Computed values

With SevenNet-0 (machine-learned potential), we obtain for LaYNi2Ge4 (lanthanum yttrium nickel germanide) (#38) a unit-cell volume of 301.3 Å³ and a number of formula units Z of 2.